Computed values

Task: estimate the TM result for cubic monocalcium silicate perovskite (Pm-3m, cubic).
Answer: unit cell volume 45.94 Å³ and number of formula units Z 1

Q: What does r2SCAN+D4 give for B1 silver monofluoride?
A: The conventional cell volume (Z = 4) is 117.5 Å³.

Q: What does MACE-MPA-0 (machine-learned potential) give for rocksalt sodium bromide (Fm-3m, cubic)?
A: The unit cell volume (Z = 4) is 220.7 Å³ and the volume per atom is 27.59 Å³.

Task: estimate the PBEsol result for BaAlBO3F2 (P63/m).
Answer: volume of the conventional unit cell 191.1 Å³ and number of formula units Z 2

Task: estimate the PBEsol result for Hf2VW (Fm-3m, cubic).
Answer: unit-cell volume (16 atoms) 285.7 Å³ and volume per atom 17.86 Å³

Task: estimate the PBE result for K2Na2Au3 (P6/mmm, hexagonal).
Answer: unit cell volume (Z = 1) 184.1 Å³

Task: estimate the r2SCAN+D3(BJ) result for Ta2CdBr6 (C2/m).
Answer: unit cell volume (Z = 2) 460.1 Å³ and volume per atom 25.56 Å³

Q: What does r²SCAN give for Li2PbGeS3 (R3m)?
A: The conventional cell volume (hexagonal axes, Z = 3) is 421.1 Å³.

Task: estimate the r2SCAN+D3(BJ)+SOC result for Ta3B2 (P4/mbm).
Answer: cell volume V (10 atoms) 124.1 Å³

Q: What does r²SCAN give for Al5N3As2 (R3m, rhombohedral)?
A: The volume of the unit cell (hexagonal axes) is 443.6 Å³ and the number of formula units Z is 3.

Q: What does PBEsol give for Ru2AsS (Pmm2, orthorhombic)?
A: The volume of the conventional unit cell is 60.64 Å³ and the number of formula units Z is 1.

Q: What does r²SCAN give for Y2Zn2TaN5 (Pm, monoclinic)?
A: The unit-cell volume (Z = 8) is 1061 Å³.

Q: What does r2SCAN+rVV10 give for metallic rhodium (Fm-3m, cubic)?
A: The unit cell volume (4 atoms) is 54.64 Å³ and the volume per atom is 13.66 Å³.

Q: What does HSE06 give for Rb2TeSeS4 (P1, triclinic)?
A: The cell volume V is 260.7 Å³, the number of formula units Z is 1 and the volume per atom is 32.58 Å³.

Q: What does AM05 give for BaAuCuZn (R3m, rhombohedral)?
A: The unit cell volume (hexagonal axes, Z = 3) is 276.1 Å³.

Task: estimate the r²SCAN result for NiGeF6 (R-3, rhombohedral).
Answer: unit cell volume (hexagonal axes) 274.6 Å³ and number of formula units Z 3